First-principles data

When Hf5CuSb3 (P63/mcm) is calculated with PBEsol, quasi-harmonic to first order, the average linear thermal expansion coefficient at 300 K (PBEsol) is 9.7 ppm/°C, the linear thermal expansivity α averaged from 300 K to 1000 K using the PBEsol functional is 10.1 ppm/°C, the thermodynamic Gruneisen parameter γth from PBEsol at T = 300 K is 1.88 and the PBEsol temperature derivative of pressure at constant volume at 300 K is 3.88 MPa/K. We ran PBEsol, quasi-harmonic to first order on PdPtBe (P4/mmm) and found that its average linear thermal expansion coefficient at 300 K (PBEsol) is 9.9 ppm/°C, its linear thermal expansivity α averaged from 300 K to 1000 K using the PBEsol functional is 10.8 ppm/°C, its thermodynamic Gruneisen parameter γth from PBEsol at T = 300 K is 2.11 and its PBEsol temperature derivative of pressure at constant volume at 300 K is 6.33 MPa/K. Experimentally, BeO (P63mc) has a linear thermal expansion coefficient of 9 10⁻⁶/K (mean value) and a Grüneisen parameter of 1.27. We ran PBEsol, quasi-harmonic to first order on beta-beryllium oxide and found that its average linear thermal expansion coefficient at 300 K (PBEsol) is 4.7 ppm/°C, its linear thermal expansivity α averaged from 300 K to 1000 K using the PBEsol functional is 7.9 ppm/°C and its thermodynamic Gruneisen parameter γth from PBEsol at T = 300 K is 0.89. We ran PBEsol, quasi-harmonic to first order on hexagonal CPbTb2 (P63/mmc, no. 194) and found that its average linear thermal expansion coefficient at 300 K (PBEsol) is 9.1 ppm/°C, its linear thermal expansivity α averaged from 300 K to 1000 K using the PBEsol functional is 9.5 ppm/°C, its thermodynamic Gruneisen parameter γth from PBEsol at T = 300 K is 1.24 and its PBEsol temperature derivative of pressure at constant volume at 300 K is 2.11 MPa/K. When orthorhombic BGaMo (Cmcm, no. 63) is calculated with PBEsol, quasi-harmonic to first order, the average linear thermal expansion coefficient at 300 K (PBEsol) is 8.2 ppm/°C, the linear thermal expansivity α averaged from 300 K to 1000 K using the PBEsol functional is 9.3 ppm/°C, the thermodynamic Gruneisen parameter γth from PBEsol at T = 300 K is 1.84 and the PBEsol temperature derivative of pressure at constant volume at 300 K is 5.39 MPa/K. When monoclinic C3Mo2Th2 (C2/m, no. 12) is calculated with PBEsol, quasi-harmonic to first order, the average linear thermal expansion coefficient at 300 K (PBEsol) is 4.6 ppm/°C, the linear thermal expansivity α averaged from 300 K to 1000 K using the PBEsol functional is 5.5 ppm/°C, the thermodynamic Gruneisen parameter γth from PBEsol at T = 300 K is 1.08 and the PBEsol temperature derivative of pressure at constant volume at 300 K is 2.34 MPa/K. We ran PBEsol, quasi-harmonic to first order on tetragonal AlO5PmSr2 (P4mm, no. 99) and found that its average linear thermal expansion coefficient at 300 K (PBEsol) is 11.6 ppm/°C, its linear thermal expansivity α averaged from 300 K to 1000 K using the PBEsol functional is 12.9 ppm/°C and its thermodynamic Gruneisen parameter γth from PBEsol at T = 300 K is 1.76. When orthorhombic B6Cr2Pu (Immm, no. 71) is calculated with PBEsol, quasi-harmonic to first order, the average linear thermal expansion coefficient at 300 K (PBEsol) is 5.4 ppm/°C, the linear thermal expansivity α averaged from 300 K to 1000 K using the PBEsol functional is 7.4 ppm/°C, the thermodynamic Gruneisen parameter γth from PBEsol at T = 300 K is 1.30 and the PBEsol temperature derivative of pressure at constant volume at 300 K is 3.92 MPa/K. We ran PBEsol, quasi-harmonic to first order on hexagonal Be3La2Si3Th (P63/mcm, no. 193) and found that its average linear thermal expansion coefficient at 300 K (PBEsol) is 7.4 ppm/°C, its linear thermal expansivity α averaged from 300 K to 1000 K using the PBEsol functional is 8.3 ppm/°C, its thermodynamic Gruneisen parameter γth from PBEsol at T = 300 K is 1.11 and its PBEsol temperature derivative of pressure at constant volume at 300 K is 2.06 MPa/K. When cubic BSc3Sn (Pm-3m, no. 221) is calculated with PBEsol, quasi-harmonic to first order, the average linear thermal expansion coefficient at 300 K (PBEsol) is 9.1 ppm/°C, the linear thermal expansivity α averaged from 300 K to 1000 K using the PBEsol functional is 9.9 ppm/°C, the thermodynamic Gruneisen parameter γth from PBEsol at T = 300 K is 1.28 and the PBEsol temperature derivative of pressure at constant volume at 300 K is 2.37 MPa/K. When YB4 (P4/mbm) is measured, the linear thermal expansion coefficient is 7.68 10⁻⁶/K (293 to 1273 K). We ran PBEsol, quasi-harmonic to first order on tetragonal yttrium tetraboride (YB4) (P4/mbm, no. 127) and found that its average linear thermal expansion coefficient at 300 K (PBEsol) is 5.6 ppm/°C, its linear thermal expansivity α averaged from 300 K to 1000 K using the PBEsol functional is 7.6 ppm/°C, its thermodynamic Gruneisen parameter γth from PBEsol at T = 300 K is 1.24 and its PBEsol temperature derivative of pressure at constant volume at 300 K is 2.98 MPa/K. When LaCr2B6 (Immm) is calculated with PBEsol, quasi-harmonic to first order, the average linear thermal expansion coefficient at 300 K (PBEsol) is 5.8 ppm/°C, the linear thermal expansivity α averaged from 300 K to 1000 K using the PBEsol functional is 7.8 ppm/°C and the thermodynamic Gruneisen parameter γth from PBEsol at T = 300 K is 1.37.